Computed values

- Ge$_2$TaV$_2$Zr (#99): DFT (PBEsol) wavenumber of the lowest-lying optical phonon at the Brillouin zone centre (negative if imaginary) 93.86 cm^-1, basal-plane ρ$_e$-ph at room temperature 21.26 micro-ohm cm, ρ$_{ph}$(300 K) along c 44.77 micro-ohm cm, electron-phonon coupling constant λ 0.311, conduction-electron mean free path at room temperature 6.771 nm